We ran HSE06+D3 on GaAlN2 (P3m1) and found that its theoretical least direct gap is 4.43 eV, its theoretical band gap with spin-orbit coupling is 4.42 eV, its density is 4.87 g/cm³ and its energy above competing phases is 9 meV/atom.

When Ag3P11 (Cm) is calculated with HSE06, the theoretical least direct gap is 1.86 eV, the density is 3.81 g/cm³ and the energy above competing phases is -8 meV/atom. Experimentally, it has a density of 3.88 g/cm³ (monoclinic, X-ray density, X-ray diffraction).

We ran HSE06 on tetragonal diindium triselenide (I41md) and found that its theoretical least direct gap is 2.27 eV and its theoretical band gap with spin-orbit coupling is 2.18 eV. In experiments on In2Se3 (phase not stated), the smallest direct gap is 1.42 eV (direct) and the band gap is 1.3 eV.

When monoclinic Cs2Pb2Te2Se (C2/m) is calculated with r2SCAN+rVV10, the theoretical least direct gap is 1.25 eV and the theoretical band gap with spin-orbit coupling is 0.59 eV.